barium cadmium oxide BaCdO2 in P4/mmm
functional: HSE06
unit cell volume: 69.43 Å³
number of formula units Z: 1
volume per atom: 17.36 Å³

Ta2NbSiC4 in P3m1
functional: PET-OMAD-S (machine-learned potential)
unit cell volume: 104.5 Å³
number of atoms in the cell: 8

Co3Ni4B3 in P63mc
functional: r2SCAN
unit cell volume: 179.8 Å³
number of atoms in the cell: 20

Li2Pd3SeO8 in R-3m
functional: r²SCAN+rVV10
unit cell volume (hexagonal axes): 473.4 Å³
number of atoms in the cell: 42

nickel hydride Ni10H in P4/m
functional: r2SCAN
unit cell volume: 107.4 Å³
number of atoms in the cell: 11

Sb2Se3 in Pnma
functional: PET-MAD-S 1.6+D3(BJ) (machine-learned potential)
unit cell volume: 557.5 Å³
number of formula units Z: 4

NbV intermetallic in Pm-3m
functional: PET-OMAD-S (machine-learned potential)
unit cell volume (2 atoms): 30.56 Å³
volume per atom: 15.28 Å³

hexagonal MoSi2
functional: r2SCAN
unit cell volume: 119.7 Å³
number of formula units Z: 3

lead cadmium sulfide Pb3CdS4 in Pm-3m
functional: r²SCAN+rVV10
unit cell volume: 198.0 Å³
number of formula units Z: 1

Ba2HfGeO6 in P4/mmm
functional: PET-OMat-S (machine-learned potential)
unit cell volume: 137.4 Å³
number of formula units Z: 1
volume per atom: 13.74 Å³

Zn4P2BrCl in I-42m
functional: r²SCAN+rVV10
unit cell volume (16 atoms): 353.3 Å³
volume per atom: 22.08 Å³

cadmium magnesium telluride CdMg5Te6 in P3m1
functional: r2SCAN
unit cell volume (12 atoms): 407.6 Å³

magnesium titanium zirconium oxide Mg2TiZrO6 in R3
functional: PBE
unit cell volume (hexagonal axes): 340.8 Å³
number of formula units Z: 3

hafnium titanium oxide Hf3TiO8 in Pmm2
functional: PBEsol
unit cell volume (12 atoms): 126.8 Å³

molybdenum iron boride Mo2FeB2 in P4/mbm
functional: PBE
unit cell volume (Z = 2): 105.1 Å³
volume per atom: 10.51 Å³

strontium calcium niobium oxide SrCaNb2O6 in Pmn21
functional: SevenNet-0 (machine-learned potential)
unit cell volume (20 atoms): 262.5 Å³